blue gold (AuIn2) | DFT (PBEsol) | unit cell volume 279.0 Å³ | number of formula units Z 4 | volume per atom 23.25 Å³
TiPd2Al3 [P4/mmm, No. 123] | r2SCAN meta-GGA | unit cell volume (Z = 1) 89.16 Å³
FePdPt6 [P4/mmm, No. 123] | r2SCAN meta-GGA | unit cell volume (8 atoms) 119.3 Å³
EuYIn2 [P4/mmm, No. 123] | r2SCAN meta-GGA | unit cell volume 113.4 Å³ | number of formula units Z 1 | volume per atom 28.35 Å³
AgAu3Al4 [I4mm, No. 107] | DFT (PBEsol) | unit cell volume (Z = 2) 262.4 Å³
Ba4SrPa3O12 [Im-3m] | r2SCAN meta-GGA | unit cell volume 722.0 Å³ | number of atoms in the cell 40
Sc3InS6 [Fdd2, No. 43] | r2SCAN+rVV10 | unit cell volume 1716 Å³ | number of formula units Z 8
KInSn [F-43m] | PET-OMAD-S (machine-learned potential) | unit cell volume 388.8 Å³ | number of formula units Z 4